compound & space group & theory & result \\
\hline
TiWO5 & I4mm & optB88-vdW & unit cell volume (Z = 2) 246.9 Å³ \\
In4NSb3 & P3m1 & PET-OMat-S (machine-learned potential) & cell volume V 249.8 Å³; number of atoms in the cell 8; volume per atom 31.23 Å³ \\